Simulation summary

CaCu2Ga3 (P6/mmm) by DFT-r2SCAN -> resistivity ρ at 300 K 10.7 μΩ·cm